Simulation summary

With WC, we obtain for hexagonal YPd₂Zn [P6₃/mmc, #194] (remark: doubtful: it includes the strain energy of another functional's geometry) an E_f of -0.79 eV/atom.
Calculations on a Li_Zn center in orthorhombic dizinc stannate [Cmmm, #65] with r2SCAN with HSE06 band edges (remark: further charges may be stable) yield a zero-phonon energy for electron capture at a centre of charge 0 of 1.40 eV, a structural relaxation energy after a defect of charge 0 captures an electron of 0.92 eV, a ⟨ħω⟩ (e⁻ capture, initial q = 0) of 49 meV, a Huang–Rhys factor (lower bound) for electron capture in the 0 charge state of 18.6 and a classical energy barrier to non-radiative electron capture by the defect in charge state 0 of 0.06 eV.
With r2SCAN+rVV10 with HSE06 band edges, we obtain for rhombohedral Ga₂O₃(011̄2) on top of monoclinic La₂SiO₅(100) a valence band lineup (Ga₂O₃ measured from La₂SiO₅) of 0.33 eV and a conduction band lineup (Ga₂O₃ measured from La₂SiO₅) of -1.28 eV.
With r2SCAN+rVV10 with HSE06 band edges, we obtain for the MgBr₂/GaS vdW heterojunction (remark: this method failed a lab check: barrier for holes) a valence band lineup (GaS measured from MgBr₂) of 1.25 eV.
Calculations on monoclinic Ra₂Ni(OH)₆ [P2₁/c, #14] with r2SCAN+U yield a dNN(O–H) of 0.97 Å, a dNN(Ni–O) of 2.09 Å and a dNN(Ra–O) of 2.79 Å.
Calculations on amorphous Hf₃₁Zr₇.₃O₃₂.₁N₂₉.₆ with r2SCAN+rVV10 (remark: a learned potential made the glass) yield a material density of 9.199 g cm⁻³, an elastic modulus of 158.890 GPa, a mean cationic coordination number ⟨CN⟩ of 5.961, an average nearest-neighbor bond length of 2.140 Å and an energy of formation from the elements of -2.724 eV/atom.
Calculations on trigonal Pt₂Fe₇ [P3̄1m, #162] with PET-OMat-S (machine-learned potential) yield a wavenumber of the lowest-lying optical phonon at the Brillouin zone centre (negative if imaginary) of 30.82 cm-1.
With HSE06 + spin-orbit coupling, we obtain for holes in the valence band of tetragonal MgCdSn₂As₄ [I4̄, #82] a max. power factor/τ (T = 300 K) of 7.5 ×10¹⁰ W/(m K² s), a max. power factor/τ (T = 600 K) of 27 ×10¹⁰ W/(m K² s) and a max. power factor/τ (T = 900 K) of 52 ×10¹⁰ W/(m K² s).
With r²SCAN, we obtain for cubic Mg₆GaO₈ [Fm3̄m, #225] an orbital-resolved DOS at EF for Ga 4s (eV⁻¹ per Ga atom) of 0.00, an orbital-resolved DOS at EF for Ga 4p (eV⁻¹ per Ga atom) of 0.006 and an orbital-resolved DOS at EF for O 2p (eV⁻¹ per O atom) of 0.49.
With SCAN, we obtain for hexagonal LaPd₂Al [P6₃/mmc, #194] a D(E) averaged from about 0.2 eV below to about 0.2 eV above EF of 0.508 states/eV per atom.
Calculations on orthorhombic BiMg₂MnO₆ [Cmcm, #63] with r2SCAN+U yield a principal EFG component Vzz at the Bi site of -38.5 ×10²¹ V/m², an electric field gradient asymmetry η at the bismuth nucleus of 0.25, a magnitude of CQ(Bi) of 393 MHz, a highest Bi NQR frequency of 65.2 MHz, a principal EFG component Vzz at the Mg site of 1.69 ×10²¹ V/m² and an electric field gradient asymmetry η at the magnesium nucleus of 0.44.
Calculations on a Mg_Cu center in triclinic Cu₂ZnSnSeS₃ [P1, #1] (Wyckoff 1a (0.21, 0.74, 0.47), at the chemical potential limit that most favors the defect) with r2SCAN with HSE06 band edges yield a formation energy (EF = Eg/2) of 0.58 eV.
Calculations on orthorhombic CuMnSbS₄ [Imma, #74] with HSE06 yield a calculated band gap of 0.00 eV.
Calculations on the (011) surface of Cu2SO4 [Fddd] (ending in Cu over O) with r2SCAN+rVV10 yield an outward displacement of the outermost Cu atoms relative to the slab centre of -0.71 Å.
Calculations on a Ta_W center in orthorhombic W₂O₃(PO₄)₂ [Pnma, #62] (Wyckoff position 4c at (0.2, 0.25, 0.6)) with r2SCAN with HSE06 band edges yield a (+1/+2) charge transition level above the VBM of 1.11 eV, a (+1/+2) charge transition level below the CBM of 2.85 eV, a (0/+1) charge transition level above the VBM of 1.20 eV, a (0/+1) charge transition level below the CBM of 2.76 eV, a (−1/0) charge transition level above the VBM of 1.70 eV and a (−1/0) charge transition level below the CBM of 2.26 eV.
Calculations on Ba2YbNbO6 [Fm-3m] with r²SCAN yield a dNN(Nb–O) of 2.00 Å, a dNN(Yb–O) of 2.20 Å and a dNN(Ba–O) of 2.97 Å.
Calculations on Mo3Se4S2 [P3m1] with r2SCAN+rVV10 and r2SCAN yield a frequency of the strongest IR mode of 291 cm-1, an intensity of the strongest infrared line of 120 km/mol, a total integrated IR intensity of 230 km/mol and a highest polar LO phonon frequency of 458 cm-1.
With r2SCAN+rVV10, we obtain for monoclinic Be₂PtBr₈ [C2/m, #12] an E(VB) − E(VB−1) of 0.05 eV.
With r2SCAN+rVV10, we obtain for triclinic Na₂CdPdCl₆ [P1, #1] a distance to the convex hull of 64 meV/atom, an atomization energy per atom of 3.03 eV/atom and a D_calc of 3.30 g cm⁻³.
Calculations on orthorhombic Sc₂Ni₂Al [Immm, #71] with r²SCAN yield an interband imaginary permittivity ε″ at 3 eV of 14 and an interband imaginary permittivity ε″ at 5 eV of 7.0.
Calculations on Ca4TlPb3 [I4/mmm] with r²SCAN yield a D_calc of 7.01 g cm⁻³, an energy relative to the most stable decomposition products of 12 meV/atom, an atomization energy per atom of 2.97 eV/atom and a DOS(EF) of 0.38 per eV per atom.
Calculations on monoclinic MgIn₂Te₂Se₂ [C2, #5] with r2SCAN+rVV10 and r2SCAN yield a phonon frequency ω of the mode with the highest Raman intensity of 111 cm-1, an area percentage of the strongest Raman peak of 37, a scattering efficiency of the most intense Raman band of 6100 ×10⁻⁹ per cm per sr, a differential Raman cross section per unit volume summed over all lines of 17000 ×10⁻⁹ per cm per sr and a Tr(ε∞)/3 of 6.80.
Calculations on monoclinic Rb₂NpI₄Cl₂ [C2/m, #12] with r2SCAN+U yield an avg. Bader charge (Rb) of 0.87 e, an avg. Bader charge (Np) of 2.10 e, an avg. Bader charge (I) of -0.62 e and an avg. Bader charge (Cl) of -0.68 e.
Calculations on a vacancy of Ge next to interstitial H in α-quartz GeO2 [P3121] with PBE0 (remark: v_Ge–H_i can rearrange into a lower defect) yield a (−1/0) charge transition level above the VBM of 3.43 eV.
Calculations on a Nᵢ center in orthorhombic BeGeN₂ [Pna2₁, #33] with r2SCAN with HSE06 band edges yield a number of unpaired spins in charge state +2 of 1, a number of unpaired spins in charge state +1 of 2, a number of unpaired spins in charge state 0 of 1, a number of unpaired spins in charge state -1 of 0.00 and a number of unpaired spins in charge state -3 of 0.00.
Calculations on orthorhombic LaAg [Cmcm, #63] with r²SCAN yield a λ at the reflectance dip of 420 nm and a reflectivity at the bottom of the spectral dip of 42 %.
Calculations on Fm-3m Cu(110) on Fd-3m Y2Ti2O7(110), fit 2 with r2SCAN+rVV10 with HSE06 band edges (remark: this method failed a lab check: a barrier's change between two metals on one substrate) yield a Schottky barrier Φn of 0.597 eV and a Schottky barrier Φp of 3.90 eV.
With r²SCAN, we obtain for IrCuZn2 [Cmmm] a principal EFG component Vzz at the Cu site of -4.92 ×10²¹ V/m², an electric field gradient asymmetry η at the copper nucleus of 0.60, a magnitude of CQ(Cu) of 26.2 MHz, a highest Cu NQR frequency of 13.8 MHz, a principal EFG component Vzz at the Zn site of 6.77 ×10²¹ V/m² and an electric field gradient asymmetry η at the zinc nucleus of 0.81.
Calculations on tetragonal AgScCr₂O₈ [I4̄m2, #119] with r2SCAN + spin-orbit coupling (remark: The undoped crystal's own electrons and holes change the coefficient by 10 μV/K or more up to 10¹⁸ per cm³ at 600 K and up to 10¹⁹ at 900 K, and the second set's often at heavier doping and lower temperature too. Those values, of which some even have their sign reversed, hang on the gap, and on giving electrons and holes the same relaxation time. r2SCAN usually makes a gap too narrow. HSE06 gives these bands a gap of 1.73 eV) yield an intrinsic Seebeck coefficient at 600 K of -367 uV/K and an intrinsic Seebeck coefficient at 900 K of -313 uV/K.
Calculations on orthorhombic ScPtGaGe [Cmc2₁, #36] with r²SCAN yield a calculated band gap of 0.00 eV.
Calculations on Sr2AgGa [P21/m] with r²SCAN yield a hyperbolic spectral bandwidth Δ(ħω) of 0.00 eV and an average interband dielectric loss factor ε″ over the 800–2500 nm band of 33.
With r2SCAN + spin-orbit coupling, we obtain for tetragonal chromic fluoride [P4/mbm, #127] an orbital moment μL of Cr for spins parallel to the c axis of -0.028 Bohr magnetons and an orbital magnetic moment of chromium with spins along the a axis of -0.028 Bohr magnetons.